| Crystal | Space group | System | Theory | Result | experimental value |
|---|---|---|---|---|---|
| Hf3Pd4Bi2Sb2 | I-42m | at 300 K | DFT-r2SCAN | lattice thermal conductivity along the a axis within a single 100 nm grain 3.0 W/(m·K); b-axis κ_ph within one 100 nm crystallite 3.0 W/(m·K); κ_L along c in a single 100 nm grain 2.7 W/(m·K) | - |
| C3H7NNiO7 | P212121, No. 19 | - | r2SCAN+U+rVV10 | formation enthalpy -0.9 eV/atom | - |
| NaGeSb | P3m1 | - | DFT-HSE06 | theoretical band gap E_g 0.3 eV | - |
| HIO3 | P212121 | - | r2SCAN and r2SCAN+rVV10 | static dielectric constant 9 | static permittivity 7.5 (at 1 kHz) |
| Al2InB2As5 | R3m, No. 160 | - | DFT-r2SCAN | unit cell dimension a 3.819 Å; lattice parameter c 48.08 Å; volumetric mass density 4.635 g/cm3; average nearest-neighbor distance 2.262 Å; shortest interatomic distance 2.074 Å | - |
| Mn-Ni compound MnNi6 | C2/m, No. 12 | - | DFT-HSE06 | density of states within about 0.2 eV of the Fermi energy 0.347 states/eV per atom; spin polarization near E_F -43.35 %; largest on-site spin moment 3.823 μ_B | - |
| Ba3InGa4 | C2/m | - | DFT-r2SCAN | hyperbolic bandwidth 0.00 eV; mean interband ε″ (800–2500 nm) 31 | - |
| CsRbHf6O13 (cesium rubidium hafnium oxide) | Cm, No. 8 | - | DFT-r2SCAN | atomic volume 16 Å³ per atom | - |
| Hf2ON2 | P1 | - | r2SCANh | theoretical E_g^dir 3.22 eV; theoretical E_g (with SOC) 3.02 eV; volumetric mass density 10.52 g/cm3; decomposition energy ΔE_d (compound minus competing phases) -2 meV per atom | - |
| YScInN3 (yttrium scandium indium nitride) | Imm2, No. 44 | -0.5% biaxial strain in the (001) plane | vdW-DF-cx | theoretical band gap E_g 1.1 eV | - |
| LaPd9Zn3 | C2/m | - | DFT-r2SCAN | real part ε_1 of the complex permittivity for 633 nm light -2.3; imaginary part of the dielectric function at 633 nm 19 | - |
| Er-Cu-Hg compound ErCu4Hg | F-43m, No. 216 | - | DFT-r2SCAN | formation enthalpy -0.3 eV/atom | - |
| Ni2CuGa | P4/mmm | +2.25% shear strain between [110] and [001] | DFT-HSE06 | lowest optical-branch frequency at the BZ center (negative for an imaginary mode) 147.2 1/cm | - |
| Ni2ScSnO6 (nickel scandium tin oxide) | R3, No. 146 | - | DFT-HSE06 | theoretical spin-resolved band gap (one channel) 5.02 eV | - |
| TiCrGe (titanium chromium germanide) | P-62m, No. 189 | - | DFT-r2SCAN | density of states at the Fermi level 0.42 per eV per atom | - |
| TaPd12 | Im-3 | - | DFT-PBEsol | theoretical band gap E_g 0.0 eV | - |
| VSb (vanadium antimonide) | P6/mmm, No. 191 | - | DFT-PBEsol | density of states within about 0.4 eV of the Fermi energy 0.847 states/eV per atom | - |
| SrSnV2O8 (strontium tin vanadium oxide) | C2/c, No. 15 | - | DFT-r2SCAN | m*_DOS (electrons) 6.4 m0; CB effective density of states at 300 K 4e+20 cm⁻³; energy of the next conduction band above the lowest one 0.00 eV; effective mass of a hole (m*_h) 3.7 m0; hole DOS effective mass 5.3 m0; effective density of states at the valence band edge at 300 K 3.1e+20 cm⁻³ | - |
| CsGdCoO3 | Cmcm | - | r2SCAN+U shifted to the HSE06 gap | a-axis refractive index at 589 nm 2.00; index of refraction for b-polarized light (589 nm) 1.86; index of refraction for c-polarized light (589 nm) 1.97 | - |
| YTiS3 (yttrium titanium sulfide) | Pnma, No. 62 | - | DFT-r2SCAN | shortest Ti–S distance 2.47 Å; shortest Y–S distance 2.73 Å | - |
| Sc2SbTe | R-3m, No. 166 | element: Te | r2SCAN+rVV10, harmonic | lowest Γ-point optical phonon frequency (r2SCAN, negative if imaginary) 118 1/cm; r2SCAN maximum zone-center phonon frequency without the nonanalytic correction 221 1/cm; minimum r2SCAN phonon frequency at cell-doubling zone-boundary points (negative if imaginary) 60 1/cm; largest imaginary phonon frequency (r2SCAN, given as negative, 0 if none) 0 1/cm; maximum phonon wavenumber at the r2SCAN level 221 1/cm; average phonon frequency ⟨ω⟩ calculated with r2SCAN 144 1/cm | - |
| MgSc2HfN4 (magnesium scandium hafnium nitride) | P2/m, No. 10 | electron carriers | HSE06 with spin–orbit coupling | (S²σ/τ)_max at T = 300 K 4.4 ×10¹⁰ W/(m K² s); (S²σ/τ)_max at T = 600 K 13 ×10¹⁰ W/(m K² s); (S²σ/τ)_max at T = 900 K 27 ×10¹⁰ W/(m K² s) | - |
| La4SnGe | P21/m | 119Sn Mössbauer spectrum | DFT-r2SCAN | isomer shift at Sn nuclei (CaSnO3 or SnO2 standard) 1.84 mm/s; quadrupole splitting ΔE_Q of Sn -0.51 mm/s; EFG V_zz (Sn) 6.10 ×10²¹ V/m² | - |
| C6H4B2O4 | Pbca, No. 61 | - | r2SCAN+rVV10 | volumetric mass density 1.70 g/cm3; decomposition energy ΔE_d (compound minus competing phases) 430 meV per atom; energy of cohesion 5.60 eV/atom | - |